Rb3Ca2H7 (I4/mmm) by r²SCAN → hole mass (in the ab plane) 2.6 m_e, hole mass (along c) 5.7 m_e
(001) Nd3TaO7 surface (C2221), top layer Nd2O3, then O, from the bulk band edges by r²SCAN (remark: 4f levels left out) → surface electron affinity 0.36 eV
Nb2Mo3O14 (Cm), without spin polarization by r2SCAN+rVV10 → density 4.61 g/cm³, cohesive energy 6.13 eV/atom
(100) NbVO5 surface (Pnma), top layer O, then V, from the bulk band edges by r²SCAN → surface electron affinity 6.33 eV
Li4SrSb2 (R-3m) by r2SCAN shifted to the HSE06 gap → refractive index at 589 nm (across c) 3.42, refractive index at 589 nm (along c) 3.70
K2Hf2O5 (Pnna) by r²SCAN → electron Frohlich coupling 4.59, electron polaron binding 281 meV, electron polaron mass 5.5 m_e, mean longitudinal polar phonon 57 meV
Al11O15N (P1), Al-on-N antisite defect, in the growth limit that most favours this defect by r2SCAN with HSE06 band edges → formation energy with Fermi level at valence band top (charge -2) 19.07 eV
ordered Zr0.5Ti0.5Rh (P4/mmm) by r²SCAN → mean Bader basin volume (Zr) 14.3 Å³, mean Bader basin volume (Ti) 9.1 Å³, mean Bader basin volume (Rh) 20.4 Å³
ScVCo2Sb2 (Pmn21), at 600 kelvin by r²SCAN → cubic forces at classical thermal displacements percent of harmonic 19, four phonon percent of heat carrying phonons scattering 7, tunnelling percent of conductivity 5
Fm-3m PtSn2(111) on R-3m MoB2(10-14) by r2SCAN+rVV10 → work of separation 1.79 J/m², shortest distance across 2.44 Å, contact potential -0.52 eV
Ca4Al3Ge (Pmm2) by r²SCAN → permittivity at 633 nm (ε1) -3.3, permittivity at 633 nm (ε2) 18
Zn2GeSiN4 (I-4), N vacancy by r2SCAN with HSE06 band edges → transition level above valence band (+3/+2) 0.59 eV, transition level below conduction band (+3/+2) 3.41 eV, transition level above valence band (+2/+1) 0.62 eV, transition level below conduction band (+2/+1) 3.38 eV, transition level above valence band (+1/0) 3.13 eV, transition level below conduction band (+1/0) 0.87 eV